TlNbOBr$_4$ (C2, #5) by DFT (r2SCAN) (remark: signs depend on the cell's orientation) → second-harmonic coefficient (d23) -23.6 pm/V, second-harmonic coefficient (d22) -16.8 pm/V, second-harmonic coefficient (d16) -8.00 pm/V, second-harmonic coefficient (d14) 5.44 pm/V